Calculations on HfNb2Si2C5 in R3m with PBEsol+DMFT yield a Sommerfeld constant of 10.92 mJ/(mol K²). Calculations on hexagonal LaNiSb in P6$_{3}$/mmc, No. 194 with PBEsol+DMFT yield a Sommerfeld constant of 3.738 mJ/(mol K²).